DFT results

SOGGA11 run on Cs2HgGeSe4 [I-4] (remark: doubtful: it relaxed to a cell whose proportions differ from the given one's by over 8%) finished: unit cell volume = 685.3 Å³, number of formula units Z = 2, volume per atom = 42.83 Å³
r2SCAN meta-GGA run on Mg₂TiO₄ [I4/mmm] finished: unit cell volume = 154.8 Å³, number of formula units Z = 2, volume per atom = 11.06 Å³
GFN1-xTB (tight binding) run on InAl2PAs2 [P3m1] finished: unit cell volume (Z = 1) = 138.8 Å³
HSE06 hybrid DFT run on Ta₄ZrNbC₂N₄ [Cm] finished: unit cell volume = 284.4 Å³, number of atoms in the cell = 24
DFT (PBEsol) run on Ag₄Co [I4/m] finished: unit cell volume = 156.2 Å³, number of atoms in the cell = 10
r2SCAN meta-GGA run on Gd2Co2Ru3Ga9 [I4/mmm] finished: unit cell volume = 500.8 Å³, number of formula units Z = 2, volume per atom = 15.65 Å³
DFT (PBEsol) run on NbVAl₂ [I4/mmm] finished: unit cell volume (8 atoms) = 121.4 Å³
r2SCAN meta-GGA run on Ba4Li3AgP4 [Imm2] finished: unit cell volume (24 atoms) = 618.8 Å³
EAM (force field) run on PtNi₂Cu₃ [Amm2] finished: unit cell volume (Z = 2) = 139.2 Å³
r2SCAN+rVV10 run on KNd₂Co₂Si₂ [P4/nmm] finished: unit cell volume (14 atoms) = 355.2 Å³, volume per atom = 25.37 Å³
r2SCAN+rVV10 run on BiIn2S4 [P4/nnc] finished: unit cell volume = 755.4 Å³, number of atoms in the cell = 28
OFR2 run on Nb5Ga3 [I4/mcm] finished: unit cell volume (Z = 4) = 531.2 Å³
r2SCAN meta-GGA run on PdCu₂Sn₄ [C2/m] finished: unit cell volume (14 atoms) = 279.8 Å³
PET-OMat-S (machine-learned potential) run on HgBeS₂ [P3m1] finished: unit cell volume (Z = 1) = 80.08 Å³, volume per atom = 20.02 Å³
DFT (PBEsol) run on rock-salt ScP [Fm3̄m] finished: unit cell volume = 144.9 Å³, number of atoms in the cell = 8
PET-MAD-S 1.6 (machine-learned potential) run on GeSi₂O₆ [C222] finished: unit cell volume = 261.4 Å³, number of formula units Z = 2, volume per atom = 14.52 Å³
r2SCAN meta-GGA run on BaO [P42/mnm] finished: unit cell volume (Z = 4) = 215.8 Å³, volume per atom = 26.97 Å³
HSE06 hybrid DFT run on Li₄Mn(BO₃)₂ [Pnnm] finished: unit cell volume = 241.3 Å³, number of atoms in the cell = 26
r2SCAN meta-GGA run on L21 PrAg₂In (remark: not the ground state; doubtful: the run may have ended in a false, metastable or unconverged electronic or spin state) finished: unit cell volume (16 atoms) = 362.9 Å³
PBEsol+D3(BJ) run on Mg5HgO6 [C2/m] finished: unit cell volume = 240.7 Å³, number of atoms in the cell = 24
r2SCAN meta-GGA run on Cs₄(HSeO₄)(HSO₄)₃ [P1] finished: unit cell volume (28 atoms) = 470.4 Å³
r2SCAN meta-GGA run on Mn₃Si [P6₃/mmc] finished: unit cell volume = 100.8 Å³, number of formula units Z = 2
PET-OMAD-S (machine-learned potential) run on HfZr₂Ag₃ [I4/mmm] finished: unit cell volume = 452.7 Å³, number of atoms in the cell = 24
DFT (PBE) run on NbWCr₂N₂ [P4/nmm] finished: unit cell volume = 131.9 Å³, number of formula units Z = 2